Computed values

Formula  Symmetry  Functional  Result
Sm3CoGaS7  P63  r2SCAN  electron occupation of the 5d subshell per samarium atom 1.8; electron occupation of the 3d subshell per cobalt atom 7.4; occupied Co 3d band center relative to the valence band maximum -2.44 eV; electron occupation of the 4s subshell per gallium atom 0.9; occupied Ga 4s band center relative to the valence band maximum -7.96 eV; electron occupation of the 4p subshell per gallium atom 1.7
Zr₆Pt₂C  #14  r2SCAN  electron occupation of the 4d subshell per zirconium atom 2.9; occupied Zr 4d band center relative to the Fermi level -2.13 eV; electron occupation of the 5d subshell per platinum atom 8.8; occupied Pt 5d band center relative to the Fermi level -4.31 eV; electron occupation of the 2p subshell per carbon atom 3.3; occupied C 2p band center relative to the Fermi level -3.33 eV
Sc₁₁In₉Ga₄  #65  r2SCAN  electron occupation of the 4s subshell per gallium atom 1.2; occupied Ga 4s band center relative to the Fermi level -6.78 eV; electron occupation of the 4p subshell per gallium atom 2.4; occupied Ga 4p band center relative to the Fermi level -2.81 eV
Tl₄AgPu₃S₈  #166  r2SCAN+rVV10  electron occupation of the 6s subshell per thallium atom 1.9; occupied Tl 6s band center relative to the Fermi level -4.64 eV; electron occupation of the 6p subshell per thallium atom 0.9; electron occupation of the 4d subshell per silver atom 9.8; occupied Ag 4d band center relative to the Fermi level -3.26 eV; electron occupation of the 6d subshell per plutonium atom 2.2
LaPt3Si2  C2/m  r2SCAN  electron occupation of the 3p subshell per silicon atom 2.8; occupied Si 3p band center relative to the Fermi level -4.46 eV
Ca₂ZrMoO₆  #14  r2SCAN+U  electron occupation of the 4d subshell per zirconium atom 1.8; occupied Zr 4d band center relative to the valence band maximum -4.43 eV; electron occupation of the 4d subshell per molybdenum atom 3.7; occupied Mo 4d band center relative to the valence band maximum -3.82 eV; electron occupation of the 2p subshell per oxygen atom 5.1; occupied O 2p band center relative to the valence band maximum -3.47 eV
Ra2Sn  Fm-3m  r2SCAN  electron occupation of the 5s subshell per tin atom 1.8; occupied Sn 5s band center relative to the valence band maximum -6.16 eV; electron occupation of the 5p subshell per tin atom 4.4; occupied Sn 5p band center relative to the valence band maximum -0.82 eV
C16H14N4OS  P-1  r2SCAN+rVV10  electron occupation of the 2p subshell per carbon atom 2.8; occupied C 2p band center relative to the valence band maximum -4.42 eV; electron occupation of the 1s subshell per hydrogen atom 0.7; occupied H 1s band center relative to the valence band maximum -5.05 eV; electron occupation of the 2p subshell per oxygen atom 4.5; occupied O 2p band center relative to the valence band maximum -3.71 eV
K4NaU3O12  Im-3m  r2SCAN  electron occupation of the 2p subshell per oxygen atom 4.6; occupied O 2p band center relative to the Fermi level -2.05 eV
Ti5Mn4In  P4/mmm  r2SCAN  electron occupation of the 5p subshell per indium atom 2.5; occupied In 5p band center relative to the Fermi level -3.20 eV
C₁₅H₁₅F₃N₄O₂  #2  r2SCAN+rVV10  electron occupation of the 2p subshell per nitrogen atom 3.5; occupied N 2p band center relative to the valence band maximum -6.86 eV; electron occupation of the 2p subshell per fluorine atom 5.1; occupied F 2p band center relative to the valence band maximum -7.28 eV
BaIrAuBi2  P21/m  r2SCAN+rVV10  electron occupation of the 6s subshell per bismuth atom 1.8; occupied Bi 6s band center relative to the Fermi level -11.22 eV; electron occupation of the 6p subshell per bismuth atom 3.6; occupied Bi 6p band center relative to the Fermi level -3.22 eV
CaMn3Ga4O12  Im-3  r2SCAN+U  electron occupation of the 3d subshell per manganese atom 4.9; occupied Mn 3d band center relative to the Fermi level -3.26 eV; electron occupation of the 4s subshell per gallium atom 0.5; occupied Ga 4s band center relative to the Fermi level -6.05 eV; electron occupation of the 4p subshell per gallium atom 0.7; occupied Ga 4p band center relative to the Fermi level -3.91 eV
Hf2MoSb  P4/mmm  r2SCAN  electron occupation of the 5p subshell per antimony atom 3.5; occupied Sb 5p band center relative to the Fermi level -4.03 eV
La2AuGa3  Pmm2  r2SCAN  electron occupation of the 4s subshell per gallium atom 1.1; occupied Ga 4s band center relative to the Fermi level -6.47 eV; electron occupation of the 4p subshell per gallium atom 2.3; occupied Ga 4p band center relative to the Fermi level -2.14 eV
Ca2La3Sb3  P63/mcm  r2SCAN+rVV10  electron occupation of the 5p subshell per antimony atom 4.0; occupied Sb 5p band center relative to the Fermi level -2.82 eV
Pr₃OsO₇  #63  r2SCAN  electron occupation of the 5d subshell per praseodymium atom 1.2; occupied Pr 5d band center relative to the valence band maximum -3.28 eV; electron occupation of the 5d subshell per osmium atom 5.3; occupied Os 5d band center relative to the valence band maximum -4.21 eV; electron occupation of the 2p subshell per oxygen atom 4.9; occupied O 2p band center relative to the valence band maximum -3.01 eV
Tl2MoO2F4  Ama2  r2SCAN  electron occupation of the 6s subshell per thallium atom 1.9; occupied Tl 6s band center relative to the valence band maximum -1.62 eV; electron occupation of the 6p subshell per thallium atom 0.4; occupied Tl 6p band center relative to the valence band maximum -2.99 eV; electron occupation of the 4d subshell per molybdenum atom 3.2; occupied Mo 4d band center relative to the valence band maximum -4.27 eV
La2Fe2O3S2  I4/mmm  r2SCAN  electron occupation of the 2p subshell per oxygen atom 4.8; occupied O 2p band center relative to the valence band maximum -3.91 eV; electron occupation of the 3p subshell per sulfur atom 4.9; occupied S 3p band center relative to the valence band maximum -3.26 eV
YAgCuTe₃  #11  r2SCAN+rVV10  electron occupation of the 4d subshell per silver atom 9.9; occupied Ag 4d band center relative to the Fermi level -4.03 eV; electron occupation of the 4d subshell per yttrium atom 2.0; electron occupation of the 3d subshell per copper atom 9.8; occupied Cu 3d band center relative to the Fermi level -2.86 eV; electron occupation of the 5s subshell per tellurium atom 1.8
FeRhPt  Cmcm  r2SCAN  electron occupation of the 3d subshell per iron atom 6.4; occupied Fe 3d band center relative to the Fermi level -3.62 eV; electron occupation of the 4d subshell per rhodium atom 8.4; occupied Rh 4d band center relative to the Fermi level -2.59 eV; electron occupation of the 5d subshell per platinum atom 9.0; occupied Pt 5d band center relative to the Fermi level -3.70 eV
CsAuBr2Cl6  P1  r2SCAN+rVV10  electron occupation of the 5p subshell per cesium atom 6.0; occupied Cs 5p band center relative to the valence band maximum -6.56 eV; electron occupation of the 5d subshell per gold atom 9.0; occupied Au 5d band center relative to the valence band maximum -3.90 eV; electron occupation of the 4p subshell per bromine atom 4.9; occupied Br 4p band center relative to the valence band maximum -1.90 eV
Ti₆CoAl₂  #189  r2SCAN  electron occupation of the 3d subshell per titanium atom 2.9; occupied Ti 3d band center relative to the Fermi level -1.25 eV; electron occupation of the 3d subshell per cobalt atom 7.9; occupied Co 3d band center relative to the Fermi level -2.27 eV; electron occupation of the 3p subshell per aluminum atom 2.6; occupied Al 3p band center relative to the Fermi level -2.21 eV
CaCuCrSe₃  #11  r2SCAN  electron occupation of the 3d subshell per copper atom 9.8; occupied Cu 3d band center relative to the valence band maximum -2.53 eV; electron occupation of the 3d subshell per chromium atom 4.7; occupied Cr 3d band center relative to the valence band maximum -2.94 eV; electron occupation of the 4p subshell per selenium atom 4.9; occupied Se 4p band center relative to the valence band maximum -3.61 eV
BiInO₄  #13  r2SCAN  electron occupation of the 6s subshell per bismuth atom 1.0; occupied Bi 6s band center relative to the valence band maximum -8.58 eV; electron occupation of the 6p subshell per bismuth atom 1.1; occupied Bi 6p band center relative to the valence band maximum -3.73 eV; electron occupation of the 5s subshell per indium atom 0.5; occupied In 5s band center relative to the valence band maximum -4.63 eV
Ni(H2PO2)2·6H2O  C2/c  r2SCAN+rVV10  electron occupation of the 3d subshell per nickel atom 8.2; occupied Ni 3d band center relative to the valence band maximum -0.95 eV; electron occupation of the 1s subshell per hydrogen atom 0.5; occupied H 1s band center relative to the valence band maximum -6.50 eV; electron occupation of the 3p subshell per phosphorus atom 1.9; occupied P 3p band center relative to the valence band maximum -5.83 eV
PaTcH5  Immm  r2SCAN  electron occupation of the 6d subshell per protactinium atom 2.6; occupied Pa 6d band center relative to the Fermi level -5.13 eV; electron occupation of the 5f subshell per protactinium atom 1.8; occupied Pa 5f band center relative to the Fermi level -2.02 eV; electron occupation of the 4d subshell per technetium atom 6.2; occupied Tc 4d band center relative to the Fermi level -2.79 eV
spinel ZnGa₂O₄  -  r2SCAN  electron occupation of the 3d subshell per zinc atom 9.9; occupied Zn 3d band center relative to the valence band maximum -3.80 eV; electron occupation of the 4s subshell per gallium atom 0.5; occupied Ga 4s band center relative to the valence band maximum -5.34 eV; electron occupation of the 4p subshell per gallium atom 0.7; occupied Ga 4p band center relative to the valence band maximum -3.33 eV
Ag₆Br₅F  #156  r2SCAN+rVV10  electron occupation of the 4d subshell per silver atom 9.9; occupied Ag 4d band center relative to the valence band maximum -2.85 eV; electron occupation of the 4p subshell per bromine atom 5.5; occupied Br 4p band center relative to the valence band maximum -3.07 eV; electron occupation of the 2p subshell per fluorine atom 5.7; occupied F 2p band center relative to the valence band maximum -2.97 eV
Ni₃Ga  #194  r2SCAN  electron occupation of the 3d subshell per nickel atom 8.8; occupied Ni 3d band center relative to the Fermi level -1.93 eV; electron occupation of the 4s subshell per gallium atom 1.3; occupied Ga 4s band center relative to the Fermi level -7.52 eV; electron occupation of the 4p subshell per gallium atom 2.6; occupied Ga 4p band center relative to the Fermi level -4.16 eV
La2NbPt3Si4  P-4m2  r2SCAN  electron occupation of the 5d subshell per platinum atom 8.9; occupied Pt 5d band center relative to the Fermi level -4.26 eV; electron occupation of the 3p subshell per silicon atom 2.8; occupied Si 3p band center relative to the Fermi level -3.57 eV
Pt₄AgAu₄  #139  r2SCAN  electron occupation of the 5d subshell per platinum atom 9.1; occupied Pt 5d band center relative to the Fermi level -2.69 eV; electron occupation of the 4d subshell per silver atom 9.8; occupied Ag 4d band center relative to the Fermi level -4.32 eV; electron occupation of the 5d subshell per gold atom 9.7; occupied Au 5d band center relative to the Fermi level -4.21 eV